We ran r2SCAN meta-GGA on orthorhombic copper zinc silicon sulfide and found that its rms displacement along one axis (Si, 0 K) is 4.7 pm, its rms displacement along one axis (Si, 300 K) is 7.9 pm, its rms displacement along one axis (S, 0 K) is 4.8 pm, its rms displacement along one axis (S, 300 K) is 8.6 pm, its rms displacement along one axis (Cu, 0 K) is 5.2 pm and its rms displacement along one axis (Cu, 300 K) is 11.4 pm.
When beta-gallium(III) selenide is calculated with r2SCAN meta-GGA, the rms displacement along one axis (Ga, 0 K) is 4.5 pm, the rms displacement along one axis (Ga, 300 K) is 10.6 pm, the rms displacement along one axis (Se, 0 K) is 4.5 pm and the rms displacement along one axis (Se, 300 K) is 10.9 pm.
We ran r2SCAN meta-GGA on Na2TiI6 (P21/c, monoclinic) and found that its rms displacement along one axis (Na, 0 K) is 9.1 pm, its rms displacement along one axis (Na, 300 K) is 23.4 pm, its rms displacement along one axis (Ti, 0 K) is 5.3 pm, its rms displacement along one axis (Ti, 300 K) is 14.5 pm, its rms displacement along one axis (I, 0 K) is 4.9 pm and its rms displacement along one axis (I, 300 K) is 15.9 pm.
When BaNiO2 (Cmcm, orthorhombic) is calculated with r2SCAN meta-GGA, the rms displacement along one axis (O, 0 K) is 5.7 pm, the rms displacement along one axis (O, 300 K) is 9.5 pm, the rms displacement along one axis (Ni, 0 K) is 4.0 pm, the rms displacement along one axis (Ni, 300 K) is 8.3 pm, the rms displacement along one axis (Ba, 0 K) is 4.0 pm and the rms displacement along one axis (Ba, 300 K) is 10.7 pm.